r2SCAN+U predicts that KNiInF6 (space group P-31c) has a V/N of 16.2 Å³/atom.